DFT results

| Crystal | Symmetry | Case | Theory | Remark | Result | measured |
|---|---|---|---|---|---|---|
| orthorhombic GeS | Pnma, no. 62 | - | r2SCAN+D4 | - | density 4.09 g/cm³; energy above competing phases 16 meV/atom | density 4.2 g/cm³ (orthorhombic, B16 type) |
| Mg2Mo3O8 | P63mc | - | r²SCAN | - | density 5.42 g/cm³; energy above competing phases -57 meV/atom; cohesive energy 5.74 eV/atom | - |
| LiCuMgS2 | P3m1 | - | r²SCAN | - | volume 17.5 Å³/atom | - |
| ZrTaNi2Si2 | P-62m, no. 189 | - | r²SCAN | - | density 8.77 g/cm³; energy above competing phases 91 meV/atom; cohesive energy 6.12 eV/atom; states at Fermi level 0.55 per eV per atom | - |
| CoCuAl3 | P3m1, no. 156 | - | r²SCAN | - | volume 13.9 Å³/atom | - |
| Ba2YUO6 | Fm-3m, no. 225 | - | r2SCAN+U | - | density 6.92 g/cm³; energy above competing phases 24 meV/atom | - |
| Sc2Ge | P63/mmc | - | GGA-PBEsol | - | lowest optical phonon at the zone centre (negative if imaginary) 119.2 cm⁻¹ | - |
| Zr2NS2Cl | P-3m1, no. 164 | temperature: 300 | Boltzmann equation in PET-MAD, on a structure that the potential relaxed and DFT didn't | - | share of the lattice thermal conductivity that is tunnelling between modes at 300 K by the Boltzmann equation in a learned potential 1 %; share of the heat-carrying phonons' scattering that is by four-phonon collisions at 300 K by the Boltzmann equation in a learned potential 5 %; free path beyond which half of the heat is carried at 300 K by the Boltzmann equation in a learned potential 42.1 nm | - |
| LiMnGeF7 | Pnn2, no. 34 | - | r2SCAN+rVV10 | - | largest atomic moment 4.07 μB; magnetisation 0.00 T; lead of parallel spins over the best other order -26.7 meV per magnetic atom | - |
| CoCl2 | P42/nmc, no. 137 | - | r2SCAN+U+rVV10 | - | largest atomic moment 2.57 μB; magnetisation 0.00 T; lead of parallel spins over the best other order -27 meV per magnetic atom | CoCl2 (rhombohedral, R-3m): ordered moment 3.1 μB (for Co, neutron diffraction) |
| CsAlSe2 | C2/c, no. 15 | - | HSE | - | calculated band gap 3.77 eV | - |
| MoSi2-type Ti2Pd | I4/mmm, no. 139 | biaxial ε∥ = +1.5%, (001) plane | MEAM (force field) | doubtful: it relaxed to a cell whose proportions differ from the given one's by over 8% | lowest optical phonon at the zone centre (negative if imaginary) 186.2 cm⁻¹ | - |